First-principles data

SrIF in #129 | vdW-DF3-opt2 | net magnetic moment 0.00 μB per formula unit
MnFe8Pt2Pd in Amm2 | r2SCAN+rVV10 (remark: not the ground state) | net magnetic moment 28.90 μB per formula unit